Compound; Symmetry; Method; Result
Mg2CoWO6; R3; r²SCAN+U; "valence-band hole effective mass within the ab plane 5.0 m_0; c-axis hole effective mass 16 m_0"
V2Cr3; I4/mmm; r2SCAN; "cell length a 2.875 Å; cell parameter along the c axis 14.45 Å; theoretical density 7.175 g/cm^3; mean NN distance 2.466 Å; minimum distance from V to its nearest neighbors 2.489 Å; longest V–neighbour distance in the first coordination sphere 2.875 Å"
SrAs3; C2/m; r²SCAN+rVV10; resistivity × MFP, worst axis 670 ×10⁻¹⁶ Ω m²
CsIrSe2; R-3m; mBJ; effective mass of electrons 0.41 m_0